crystal  symmetry  functional  volume [Å³/atom]
monoclinic ordered In0.5Al0.5F2  C2/c  r2SCAN  13.4
cubic LiCo2Si  Fm-3m  LDA  9.7